First-principles data

Within r2SCAN with HSE06 band edges, Si on Zn's site in chalcopyrite ZnSiP2 in I-42d is found to have a trap level Et − Ev (+2/+1) of 1.30 eV, a trap depth Ec − Et (+2/+1) of 0.68 eV, a trap level Et − Ev (+1/0) of 1.92 eV and a donor ionization energy (+1/0) of 0.07 eV. Within HSE06, Si incorporated on the Al sublattice (SiAl) in LaAlO₃ (lanthanum aluminate) in Cmcm (site 8g at 0.13 0.79 0.25) is found to have a trap level Et − Ev (+1/−1) of 5.58 eV and a trap depth Ec − Et (+1/−1) of 0.51 eV. C on Ga's site next to S on N's site in wurtzite GaN in P63mc was studied in r²SCAN (remark: the host may rearrange around C_Ga–S_N(0)), where its trap level Et − Ev (+1/0) equals 2.52 eV. A vacant O site (VO) in K₂Zn(H₂P₂O₇)₂·2H₂O in P1̄ (site 2i at 0.05 0.21 0.77) was studied in DD-RSH-CAM (remark: further charges may be stable), where its trap level Et − Ev (+2/0) equals 5.27 eV and its trap depth Ec − Et (+2/0) equals 5.12 eV.